DFT results

Formula & Symmetry & Method & Density [g/cm3] & Mean nearest-neighbour distance [Å] & Unit cell dimension a [Å] & b-axis length [Å] & Lattice parameter c [Å] & Mean first-shell distance ⟨R⟩ for the Sn site [Å] \\
\hline
magnesium tin oxide MgSn2O5 & Cmcm & DFT-r2SCAN & 5.463 & 2.013 & 3.941 & 10.32 & 10.21 & 1.994 \\